Simulation summary

| formula | symmetry | theory | result |
|---|---|---|---|
| CoRh | Pmmn | PBEsol | conventional cell volume (Z = 2) 48.84 Å³ |
| MgPd4Zn2Sn | P4/mmm | r2SCAN | conventional cell volume (Z = 1) 122.7 Å³; volume per atom 15.34 Å³ |